Calculated properties

chalcopyrite ZnSiP2 (I-42d) was studied in derived from a calculation of effective masses (r²SCAN on HSE06+D3's structure, without spin-orbit coupling), where its electron–hole directional contrast (r2SCAN) equals 4.6.